DFT results

With HSE06 hybrid DFT, we obtain for Zr2NbO2N3 [Cmcm] a calculated band-gap energy of 2.44 eV.
With PBE0@PBE, we obtain for In3AlO6 [R3] (+5.4% shear strain between [1-100] and [0001]) a calculated band-gap energy of 3.74 eV.